Simulation summary

Ag9In4 with 3 of 16 In atoms replaced by Ga by r2SCAN => volume change on forming from the elements -5.99 %, heat of formation -0.0457 eV/atom, energy above competing phases 0.0018 eV/atom
AuSn2 with Sb on 8 of 16 Sn sites by r2SCAN (remark: it fails the test of stability) => volume change on forming from the elements -1.18 %, heat of formation -0.1549 eV/atom, energy above competing phases -0.0264 eV/atom
PtBi with 5/10 of the Pt sublattice occupied by Fe and 3/10 of the Bi sublattice by Ga by r2SCAN (remark: it fails the test of stability) => volume change on forming from the elements -9.07 %, heat of formation -0.0192 eV/atom, energy above competing phases 0.27 eV/atom
Cu3Sb with Ni on 4 of 18 Cu sites by r2SCAN => volume change on forming from the elements -14.4 %, heat of formation 0.0407 eV/atom, energy above competing phases 0.13 eV/atom
stoichiometric NiZn by r2SCAN => volume change on forming from the elements -7.31 %, heat of formation -49.0 kJ/mol, energy above competing phases -30 kJ/mol, Young's modulus 187 GPa, bulk modulus 170 GPa, shear modulus 71 GPa
Ni3Sn2 with 6 of 12 Ni atoms replaced by Cu by r2SCAN => volume change on forming from the elements -11.6 %, heat of formation -0.169 eV/atom, energy above competing phases 0.0055 eV/atom
NiSb3 with 2 of 8 Ni atoms replaced by Fe by r2SCAN => volume change on forming from the elements -9.60 %, heat of formation -0.1016 eV/atom, energy above competing phases 0.0081 eV/atom
Au3In with 9/18 of the Au sublattice occupied by Ni and 2/6 of the In sublattice by Sb by r2SCAN (remark: it fails the test of stability) => volume change on forming from the elements -10.96 %, heat of formation -0.0575 eV/atom, energy above competing phases 0.0789 eV/atom
Ni3In with 7/18 of the Ni sublattice occupied by Ag and 2/6 of the In sublattice by Al by r2SCAN (remark: it fails the test of stability) => volume change on forming from the elements -8.44 %, heat of formation -0.0284 eV/atom, energy above competing phases 0.1872 eV/atom
AuSn4 with 5 of 16 Sn atoms replaced by Bi by r2SCAN (remark: it fails the test of stability) => volume change on forming from the elements -1.48 %, heat of formation -0.0377 eV/atom, energy above competing phases 0.0651 eV/atom
stoichiometric Ni3Sn2 by r2SCAN => volume change on forming from the elements -14.33 %, heat of formation -128.25 kJ/mol, energy above competing phases -18.70 kJ/mol, Young's modulus 178.200 GPa, bulk modulus 146.5 GPa, shear modulus 68.7 GPa
Ni13In9 with 2 of 9 In atoms replaced by Bi by r2SCAN => volume change on forming from the elements -17.07 %, heat of formation -0.0537 eV/atom, energy above competing phases 0.0878 eV/atom
stoichiometric PtGa2 by r2SCAN => volume change on forming from the elements -2.71 %, heat of formation -182.4 kJ/mol, energy above competing phases -12.6 kJ/mol
Ni3In with Au on 7 of 18 Ni sites by r2SCAN => volume change on forming from the elements -10.78 %, heat of formation -0.0774 eV/atom, energy above competing phases 0.0522 eV/atom
Pt2Al3 with Ga on 1 of 12 Al sites by r2SCAN => volume change on forming from the elements 0.834 %, heat of formation -1.05 eV/atom, energy above competing phases 0.0027 eV/atom
Pt3In2 with Pb on 2 of 8 In sites by r2SCAN => volume change on forming from the elements -4.14 %, heat of formation -0.484 eV/atom, energy above competing phases 0.024 eV/atom
CuZn with 1 of 10 Zn atoms replaced by Pb by r2SCAN (remark: it fails the test of stability) => volume change on forming from the elements -4.62 %, heat of formation -0.0255 eV/atom, energy above competing phases 0.072 eV/atom
Pd3Sn with 2 of 5 Sn atoms replaced by Pb by r2SCAN => volume change on forming from the elements -11.3 %, heat of formation -0.455 eV/atom, energy above competing phases 0.00089 eV/atom
Ag5Zn8 with 2 of 10 Ag atoms replaced by Cu by r2SCAN => volume change on forming from the elements -1.39 %, heat of formation -0.0514 eV/atom, energy above competing phases 0.0020 eV/atom
NiGa by r2SCAN => volume change on forming from the elements -19.77 %, heat of formation -69.70 kJ/mol, energy above competing phases 7.56 kJ/mol, Young's modulus 140.200 GPa, bulk modulus 176.4 GPa, shear modulus 51.2 GPa
stoichiometric CuBi by r2SCAN => volume change on forming from the elements -6.84 %, heat of formation 16.32 kJ/mol, energy above competing phases 16.4 kJ/mol
Cu5Sn4 with 1 of 12 Sn atoms replaced by Al by r2SCAN => volume change on forming from the elements -5.65 %, heat of formation -0.0411 eV/atom, energy above competing phases 0.0310 eV/atom
NiAl3 with 4/8 of the Ni sublattice occupied by Cu and 2/24 of the Al sublattice by Pb by r2SCAN (remark: it fails the test of stability) => volume change on forming from the elements -0.830 %, heat of formation -0.168 eV/atom, energy above competing phases 0.099 eV/atom
Ag3In with 2 of 5 In atoms replaced by Zn by r2SCAN => volume change on forming from the elements -4.02 %, heat of formation -0.0262 eV/atom, energy above competing phases 0.0074 eV/atom